Computed values

| formula | symmetry | method | remark | result |
|---|---|---|---|---|
| C14H10O2N2Br2 | P-1 | r2SCAN+rVV10 shifted to the HSE06 gap | - | theoretical onset above band gap 0.23 eV; onset of direct absorption at 10 per μm 2.80 eV; direct absorption at 589 nm 0.00 per μm; efficiency of an ideal solar cell 0.5 μm thick by direct absorption 6.6 % |
| FeCu4BiPbS6 | Pmc21, No. 26 | r2SCAN shifted to the HSE06 gap | - | theoretical onset above band gap 0.14 eV; onset of direct absorption at 10 per μm 1.80 eV; direct absorption at 589 nm 19 per μm; efficiency of an ideal solar cell 0.5 μm thick by direct absorption 28.2 % |
| In2BaTe4 | I422, No. 97 | r2SCAN+rVV10 shifted to the HSE06 gap | - | theoretical onset above band gap 0.85 eV; onset of direct absorption at 10 per μm 2.62 eV; direct absorption at 589 nm 0.074 per μm; efficiency of an ideal solar cell 0.5 μm thick by direct absorption 9.4 % |
| Li3Mg5PbSb3 | R3m | r2SCAN+rVV10 shifted to the HSE06 gap | - | theoretical onset above band gap 0.70 eV; onset of direct absorption at 10 per μm 2.09 eV; direct absorption at 589 nm 11 per μm; efficiency of an ideal solar cell 0.5 μm thick by direct absorption 11.6 % |
| VO2 | Pbca, No. 61 | r2SCAN+U shifted to the HSE06 gap | - | theoretical onset above band gap 0.28 eV; onset of direct absorption at 10 per μm 2.25 eV; direct absorption at 589 nm 0.66 per μm; efficiency of an ideal solar cell 0.5 μm thick by direct absorption 19.1 % |
| Co2Y5O12 | P1, No. 1 | r2SCAN+U shifted to the HSE06 gap | - | theoretical onset above band gap 0.03 eV; onset of direct absorption at 10 per μm 2.03 eV; direct absorption at 589 nm 15 per μm; efficiency of an ideal solar cell 0.5 μm thick by direct absorption 26.2 % |
| Sm3BO3S3 | P-1, No. 2 | r2SCAN shifted to the HSE06 gap | 4f levels left out | theoretical onset above band gap 0.55 eV; onset of direct absorption at 10 per μm 4.17 eV; direct absorption at 589 nm 0.00 per μm; efficiency of an ideal solar cell 0.5 μm thick by direct absorption 6.0 % |
| Ca4Bi2Te | I-42d | r2SCAN shifted to the HSE06 gap + spin-orbit coupling | - | theoretical onset above band gap 0.13 eV; onset of direct absorption at 10 per μm 1.73 eV; direct absorption at 589 nm 25 per μm; efficiency of an ideal solar cell 0.5 μm thick by direct absorption 29.8 % |
| Ni5VP6O24 | R3, No. 146 | r2SCAN+U shifted to the HSE06 gap | - | theoretical onset above band gap 0.00 eV; onset of direct absorption at 10 per μm 1.07 eV; direct absorption at 589 nm 11 per μm; efficiency of an ideal solar cell 0.5 μm thick by direct absorption 26.5 % |
| Os2Sr3O10 | C2/m, No. 12 | r2SCAN shifted to the HSE06 gap | - | theoretical onset above band gap 0.21 eV; onset of direct absorption at 10 per μm 2.02 eV; efficiency of an ideal solar cell 0.5 μm thick by direct absorption 19.9 % |
| Bi2CaS4 | Cmcm, No. 63 | r2SCAN shifted to the HSE06 gap + spin-orbit coupling | - | theoretical onset above band gap 0.15 eV; onset of direct absorption at 10 per μm 1.78 eV; direct absorption at 589 nm 20 per μm; efficiency of an ideal solar cell 0.5 μm thick by direct absorption 23.7 % |
| NaCu2Se2O10H2 | C2/m, No. 12 | r2SCAN shifted to the HSE06 gap | - | theoretical onset above band gap 0.02 eV; onset of direct absorption at 10 per μm 2.33 eV; direct absorption at 589 nm 0.00 per μm; efficiency of an ideal solar cell 0.5 μm thick by direct absorption 15.8 % |